Calculated properties

## amorphous silicon tantalum lanthanum oxynitride (Si0.52Ta0.37La0.11O1.395N0.49)
DFT (r2SCAN) results
remark: a learned potential made the glass
formation energy: -2.461 eV/atom

## amorphous silicon zirconium oxynitride (Si0.89Zr0.11O0.348N1.101)
r²SCAN+rVV10 results
remark: a learned potential made the glass
electronic dielectric constant: 4.11
static dielectric constant: 9.88

## tetragonal KTlRuF6 (potassium thallium ruthenium fluoride) (space group I-4m2)
DFT (r2SCAN) results
formation energy: -2.31 eV per atom

## monoclinic IGZO (space group P2/m), defect pair of a Ga-site vacancy and Mg replacing Zn (V_{Ga}–Mg_{Zn}), alloy in an ordered configuration
hybrid DFT (HSE06) results
metastable transition level above valence band (-1/-2): 1.47 eV
metastable transition level below conduction band (-1/-2): 1.51 eV
metastable transition level above valence band (-2/-3): 1.64 eV
metastable transition level below conduction band (-2/-3): 1.34 eV

## orthorhombic YPS (space group Pnma), As replacing S (As_{S}), 4c site (0.49, 0.25, 0.69), most favorable growth conditions for this defect
r²SCAN with HSE06 band edges results
formation energy with Fermi level in mid gap: 1.35 eV

## Fe2O3 (space group C2/m)
r²SCAN+U results
magnetisation: 0.00 T
lead of parallel spins over the best other order: -103 meV per magnetic atom
experimental value: Fe2O3 (cubic spinel, Fd-3m): saturation magnetisation 0.503 T (approximate, acicular particles)

## Ga2AlP2As (space group P-3m1), at 6 GPa
DFT-LDA results
density of states within about 0.2 eV of the Fermi level: 0.410 states/eV per atom

## Rb2GeF6 (space group P63mc)
DFT (r2SCAN) results
switching barrier upper bound: 597 meV/atom
polar well depth upper bound: 46.7 meV/atom
ideal switching field upper bound: 182 MV/cm
non-polar reference's energy above the crystal: 597 meV/atom